Computed values

r2SCAN+rVV10, harmonic gives mitrofanovite Pt3Te4 in R-3m an upper limit of the r2SCAN phonon spectrum of 181 1/cm, a vib. entropy (298 K, r2SCAN) of 278.6 J/(mol K) and a largest imaginary phonon frequency from dispersion-corrected r2SCAN (given as negative, 0 if none) of 0 1/cm.
harmonic phonons in HSE06 (as a correction to r2SCAN's) gives bixbyite Al2O3 in Ia-3 an ω_upper/ω_lower of the lowest phonon gap (HSE06, 1 if none) of 1, a vibrational zero-point energy (ZPE) with the HSE06 hybrid functional of 91.8 meV per atom, a HSE06 vibrational entropy S_vib at 298 K of 53.0 J/(mol K) and a HSE06 harmonic constant-volume heat capacity CV at 298 K of 79.5 J/(mol K). Experimentally, Al2O3 (phase not stated) has a standard entropy of 50.94 J/(mol K) (298 K). Experimentally, Al2O3 (α (corundum), R-3c) has a heat capacity of 78.99 J/(mol K) (298 K).
r2SCAN predicts that GeNiSc2 in P2_1/m, No. 11 has an energy above the convex hull of 32 meV per atom, a crystal binding energy relative to isolated atoms of 4.89 eV/atom, a Fermi-level density of states of 0.17 per eV per atom, a Sommerfeld parameter γ from the bare DOS at EF of 1.60 mJ/(mol K²) and a crystal density of 5.15 g/cm³.
r2SCAN gives Zn7Ga in Fm-3m an energy above the convex hull of 49 meV per atom, a crystal binding energy relative to isolated atoms of 1.59 eV/atom, a Fermi-level density of states of 0.31 per eV per atom, a Sommerfeld parameter γ from the bare DOS at EF of 5.84 mJ/(mol K²) and a crystal density of 7.44 g/cm³.
r2SCAN gives Zr5Pd4Zn in P4/mmm an energy above the convex hull of 82 meV per atom, a crystal binding energy relative to isolated atoms of 5.16 eV/atom, a Fermi-level density of states of 0.84 per eV per atom, a Sommerfeld parameter γ from the bare DOS at EF of 19.9 mJ/(mol K²) and a crystal density of 8.50 g/cm³.
r2SCAN+rVV10, harmonic, at constant volume gives Sr2ZnGeSi2 in Pmm2 a Cv (r2SCAN, harmonic, T = 298 K) of 139.8 J/(mol K).
r2SCAN gives LaP2Rh2 in P4/nmm, No. 129 a heat capacity at 50 K and constant volume of 29.5 J/(mol K), a heat capacity at 100 K and constant volume of 70.0 J/(mol K), a heat capacity at 200 K and constant volume of 104.0 J/(mol K), a heat capacity at 298 K and constant volume of 114.5 J/(mol K), a heat capacity at 600 K and constant volume of 122.0 J/(mol K) and a heat capacity at 1000 K and constant volume of 123.5 J/(mol K).
PET-MAD, harmonic, on a structure that the potential relaxed and DFT didn't gives AuGeSe3 in Pm, No. 6 a first phononic band gap edge ratio from a machine-learned interatomic potential (upper/lower, 1 when there is no gap) of 1.09, a zero-point vibrational energy (ZPVE) from a machine-learning interatomic potential of 27.0 meV per atom and a MLIP vibrational entropy S_vib at 298 K of 201.5 J/(mol K).
r2SCAN predicts that C2CuZr4 in Cmcm, No. 63 has an energy above the convex hull of 36 meV per atom, a crystal binding energy relative to isolated atoms of 6.63 eV/atom, a Fermi-level density of states of 0.59 per eV per atom, a Sommerfeld parameter γ from the bare DOS at EF of 9.73 mJ/(mol K²) and a crystal density of 6.67 g/cm³.
r2SCAN predicts that Ga2RuV5 in P-4m2, No. 115 has an energy above the convex hull of 0.0 meV per atom, a crystal binding energy relative to isolated atoms of 4.78 eV/atom, a Fermi-level density of states of 1.04 per eV per atom, a Sommerfeld parameter γ from the bare DOS at EF of 19.52 mJ/(mol K²) and a crystal density of 7.73 g/cm³.
r2SCAN gives Sc6CP2S3 in C2/m an energy above the convex hull of 23 meV per atom, a crystal binding energy relative to isolated atoms of 5.77 eV/atom, a Fermi-level density of states of 0.30 per eV per atom, a Sommerfeld parameter γ from the bare DOS at EF of 8.5 mJ/(mol K²) and a crystal density of 3.51 g/cm³.
r2SCAN predicts that AgTaO3 in R-3 has a vibrational entropy S_vib at T = 50 K of 19.5 J/(mol K), a vibrational entropy S_vib at T = 100 K of 48.0 J/(mol K), a vibrational entropy S_vib at T = 200 K of 94.5 J/(mol K), a vibrational entropy S_vib at T = 298 K of 130.5 J/(mol K), a vibrational entropy S_vib at T = 600 K of 206.5 J/(mol K) and a vibrational entropy S_vib at T = 1000 K of 267.5 J/(mol K).
r2SCAN gives RuZr3 in Immm, No. 71 an energy above the convex hull of 38 meV per atom, a crystal binding energy relative to isolated atoms of 6.16 eV/atom, a Fermi-level density of states of 0.95 per eV per atom, a Sommerfeld parameter γ from the bare DOS at EF of 8.92 mJ/(mol K²) and a crystal density of 7.74 g/cm³.
PET-OMAD-S (machine-learned potential) predicts that IrRh3Sb4Ti4 in P-43m, No. 215 has a mean coefficient of linear thermal expansion at T = 300 K of 7.386 ppm/°C, a mean Gruneisen parameter ⟨γ⟩ (300 K) of 1.498, a CP(T = 300 K) of 282.7 J/(mol K) and a S_298.15 of 379.7 J/(mol K).
r2SCAN, harmonic, at constant volume predicts that CsPt in P6_3/mmc, No. 194 has a Cv (r2SCAN, harmonic, T = 298 K) of 49.2 J/(mol K).
PBEsol+DMFT predicts that NiPt4 in C2/m, No. 12 has a γ of 26.805 mJ/(mol K²).
r2SCAN+rVV10 gives amorphous 83SiO2–10.5P2O5–6.4Li2O (mol%) (remark: a learned potential made the glass) a S_vib(300 K) of 1.73 k_B per atom and a zero-point energy (ZPE) of 104 meV per atom.
r2SCAN predicts that Y3Co3Al4 in Pnma has an energy above the convex hull of 37 meV per atom, a crystal binding energy relative to isolated atoms of 4.49 eV/atom, a Fermi-level density of states of 0.67 per eV per atom, a Sommerfeld parameter γ from the bare DOS at EF of 15.8 mJ/(mol K²) and a crystal density of 5.10 g/cm³.
PBEsol+DMFT gives CoNiPt2 in P2/m, No. 10 (+2.4% biaxial strain in the (001) plane) a γ of 145.00 mJ/(mol K²).
r2SCAN gives C3Ga3Mn2Sc4 in C2/c, No. 15 an energy above the convex hull of 27 meV per atom, a crystal binding energy relative to isolated atoms of 5.02 eV/atom, a Fermi-level density of states of 0.17 per eV per atom, a Sommerfeld parameter γ from the bare DOS at EF of 4.8 mJ/(mol K²) and a crystal density of 5.07 g/cm³.
PET-MAD, harmonic, at constant volume, on a structure that the potential relaxed and DFT didn't predicts that HfSbSe6Si in C2/m, No. 12 has a harmonic vibrational heat capacity at T = 298 K using a machine-learning force field (MLFF) of 211.5 J/(mol K).
r2SCAN predicts that MgScZnZr in F-43m, No. 216 has an energy above the convex hull of 103 meV per atom, a crystal binding energy relative to isolated atoms of 3.34 eV/atom, a Fermi-level density of states of 0.57 per eV per atom, a Sommerfeld parameter γ from the bare DOS at EF of 5.40 mJ/(mol K²) and a crystal density of 4.67 g/cm³.
r2SCAN, harmonic gives stannite copper cadmium tin selenide (Cu2CdSnSe4) a vib. entropy (298 K, r2SCAN) of 322.4 J/(mol K), a highest q = 0 phonon frequency from the analytic part of the r2SCAN dynamical matrix of 228 1/cm, a softest unstable phonon frequency calculated with the r2SCAN functional (negative, or 0 if there is none) of 0 1/cm, a lowest zone-centre optical mode frequency calculated with r2SCAN (negative if imaginary) of 48 1/cm, an average phonon frequency ⟨ω⟩ calculated with r2SCAN of 133 1/cm and a ZPVE (r²SCAN) of 24.7 meV per atom.
r2SCAN predicts that Mg2MnRh3 in Cmmm has an energy above the convex hull of 0.0 meV per atom, a crystal binding energy relative to isolated atoms of 4.30 eV/atom, a Fermi-level density of states of 0.47 per eV per atom, a Sommerfeld parameter γ from the bare DOS at EF of 6.66 mJ/(mol K²) and a crystal density of 7.93 g/cm³.
r2SCAN gives BEu3N3 in P4/mmm, No. 123 an energy above the convex hull of 0.0 meV per atom, a crystal binding energy relative to isolated atoms of 5.12 eV/atom, a Fermi-level density of states of 0.33 per eV per atom, a Sommerfeld parameter γ from the bare DOS at EF of 5.53 mJ/(mol K²) and a crystal density of 7.58 g/cm³.
r2SCAN gives AuLa3Pd8 in R3m, No. 160 an energy above the convex hull of 28 meV per atom, a crystal binding energy relative to isolated atoms of 4.79 eV/atom, a Fermi-level density of states of 0.30 per eV per atom, a Sommerfeld parameter γ from the bare DOS at EF of 8.5 mJ/(mol K²), a crystal density of 10.49 g/cm³ and a formation energy per atom including spin-orbit coupling of -0.785 eV/atom.
r2SCAN predicts that HfTiTa2B4 in Pmm2 has an energy above the convex hull of 27 meV per atom, a crystal binding energy relative to isolated atoms of 7.32 eV/atom, a Fermi-level density of states of 0.41 per eV per atom, a Sommerfeld parameter γ from the bare DOS at EF of 7.84 mJ/(mol K²), a crystal density of 11.44 g/cm³ and a formation energy per atom including spin-orbit coupling of -0.857 eV/atom.
r2SCAN+U predicts that Cs2F6V in Cmcm, No. 63 has a vibrational entropy S_vib at T = 50 K of 50.4 J/(mol K), a vibrational entropy S_vib at T = 100 K of 119.7 J/(mol K), a vibrational entropy S_vib at T = 200 K of 223.2 J/(mol K), a vibrational entropy S_vib at T = 298 K of 297.0 J/(mol K), a vibrational entropy S_vib at T = 600 K of 441.9 J/(mol K) and a vibrational entropy S_vib at T = 1000 K of 553.5 J/(mol K).
r2SCAN+rVV10 predicts that PdRh3Te8 in C2/m, No. 12 has an energy above the convex hull of 18 meV per atom, a crystal binding energy relative to isolated atoms of 3.92 eV/atom, a Fermi-level density of states of 0.43 per eV per atom, a Sommerfeld parameter γ from the bare DOS at EF of 12.1 mJ/(mol K²), a crystal density of 8.22 g/cm³ and a formation energy per atom including spin-orbit coupling of -0.425 eV/atom.
PBEsol+DMFT predicts that ruthenium monoaluminide (RuAl) in P2_13, No. 198 has a γ of 4.350 mJ/(mol K²).
r2SCAN predicts that Ta4V9 in R-3m, No. 166 has an energy above the convex hull of 69 meV per atom, a crystal binding energy relative to isolated atoms of 5.74 eV/atom, a Fermi-level density of states of 0.97 per eV per atom, a Sommerfeld parameter γ from the bare DOS at EF of 29.6 mJ/(mol K²), a crystal density of 10.1 g/cm³ and a formation energy per atom including spin-orbit coupling of -0.060 eV/atom.
PET-OMAD-S (machine-learned potential) predicts that AlB2-type scandium diboride (ScB2) has a mean coefficient of linear thermal expansion at T = 300 K of 5.360 ppm/°C, a mean Gruneisen parameter ⟨γ⟩ (300 K) of 1.020, a CP(T = 300 K) of 49.41 J/(mol K) and a S_298.15 of 34.65 J/(mol K). Experimentally, it has a linear thermal expansion coefficient of 7.1 10⁻⁶/K (293 to 873 K, average over directions).